| crystal | symmetry | method | remark | net magnetic moment [μB per formula unit] |
|---|---|---|---|---|
| NiO | Fm-3m | LDA | not the ground state | 0.00 |